DFT results

Calculations on Ta5W3 (space group Cmmm, orthorhombic) with DFT-PBEsol yield a volume of the unit cell (16 atoms) of 268.5 Å³.
With DFT (LDA), we obtain for Mg2ZnO3 (space group P-3m1, trigonal) a volume of the unit cell of 111.9 Å³, a number of atoms in the cell of 12 and a volume per atom of 9.324 Å³.
Calculations on RbLi2SeCl (space group I4mm, tetragonal) with r²SCAN+rVV10 yield a volume of the unit cell (10 atoms) of 235.0 Å³.
Calculations on ZrTiB4 (space group Immm) with optB88-vdW yield a volume of the unit cell of 115.1 Å³ and a number of formula units Z of 2.